Computed values

Q: What does RPA+ on HSE06's orbitals give for interstitial Br (Br(i)) diffusion in zinc blende boron arsenide (1- charge state) (remark: this method missed its lab check)?
A: The migration barrier (in all three dimensions) is 1.09 eV.

Q: What does HSE06 give for C16H15N3O2S (P-1)?
A: The calculated band gap is 2.87 eV.

Task: estimate the r²SCAN result for chromium rhodium oxide (CrRh2O6) (P-31m).
Answer: absorption of a small sphere in water (400 to 700 nm) 12 μm²/μm³ and absorption of a small sphere in water (700 to 1350 nm) 12 μm²/μm³

Task: estimate the r²SCAN result for CuF5Ge (Immm).
Answer: field gradient Vzz (Cu) -2.94 ×10²¹ V/m², field gradient's asymmetry (Cu) 0.81, quadrupole coupling size (Cu) 15.7 MHz, highest NQR line (Cu) 8.65 MHz, field gradient Vzz (Ge) 12.8 ×10²¹ V/m² and field gradient's asymmetry (Ge) 0.21

Q: What does PBEsol give for L12 CrNi3 (under uniaxial strain of +2% in the [001] direction, other dimensions fixed)?
A: The lowest optical phonon at the zone centre (negative if imaginary) is 206.5 cm⁻¹.

Q: What does r²SCAN give for Sc2AgIn (P4/mmm)?
A: The shear modulus is 35.3 GPa, the Young's modulus is 92.4 GPa, the Poisson ratio is 0.31, the density is 6.10 g/cm³, the hydrostatic bulk modulus is 80.5 GPa and the universal anisotropy index is 2.4.

Task: estimate the MACE-MPA-0 (machine-learned potential) result for AuOScSe (Cmme).
Answer: bulk modulus 69 GPa

Task: estimate the r²SCAN result for weberite-type La3NbO7 (Pnma).
Answer: electron mass (along a) 0.81 m_e, electron mass (along b) 5.1 m_e and electron mass (along c) 10 m_e

Q: What does r²SCAN+rVV10 give for an AgMg(110) coating on zinc blende-structured silicon carbide (110) (remark: this method failed its lab check)?
A: The work of separation is 2.12 J/m², the work of adhesion (at most twice the metal's surface energy) is 2.12 J/m² and the contact angle is 18 degrees.

Q: What does r²SCAN give for Fe3Rh2Pt intermetallic (P4/mmm)?
A: The states at Fermi level with spin-orbit coupling is 0.52 per eV per atom and the cohesive energy with spin-orbit coupling is 5.14 eV/atom.

Q: What does HISS give for Al3As6In4Sb (Cm)?
A: The calculated widest gap near the Fermi level is 1.163 eV and the calculated gap between filled and empty levels is 1.163 eV.

Q: What does HSE06 give for the (001) surface plane of C6H6CuN8O4 (P21/c) (top layer N (out of ON2), then N, CH, ON (out of ON2) and N, from the bulk band edges)?
A: The surface electron affinity is 4.06 eV.

Q: What does r²SCAN+U give for titanium ruthenium oxide (Ti3RuO8) (P2/m)?
A: The formation energy is -2.76 eV per atom.

Task: estimate the r²SCAN+rVV10 result for AlCdSSb (Pmn21).
Answer: formation energy -0.56 eV per atom

Task: estimate the GW (G₀W₀@r²SCAN) result for Suzuki phase CdCl8Na6.
Answer: calculated band gap 7.29 eV

Task: estimate the r²SCAN result for Nb6PtAg intermetallic (Pm-3).
Answer: mean Bader basin volume (Nb) 16.2 Å³, mean Bader basin volume (Pt) 23.2 Å³ and mean Bader basin volume (Ag) 19.9 Å³